- orthorhombic barium iodide in #62: r2SCAN-L cell volume V 512.6 Å³, number of atoms in the cell 12
- monoclinic Zn2(O2)F4 in #12: r2SCAN+rVV10 cell volume V (16 atoms) 201.8 Å³
- orthorhombic AgH2OCl in #51: PET-MAD-S 1.6 (machine-learned potential) cell volume V 142.0 Å³, number of atoms in the cell 10, volume per atom 14.20 Å³
- cubic Cd4SO3 in #215: PET-OMat-S (machine-learned potential) cell volume V (8 atoms) 152.2 Å³
- trigonal SrRu2S6 in #162: vdW-DF-cx cell volume V (Z = 1) 171.7 Å³
- cubic GeP2 (germanium diphosphide) in #205: HSE12s cell volume V (Z = 4) 206.4 Å³
- tetragonal LuZrN2 in #129: r2SCAN cell volume V 101.1 Å³, number of atoms in the cell 8
- Mg2Si in Fm-3m: revPBE+D3 cell volume V (Z = 4) 242.0 Å³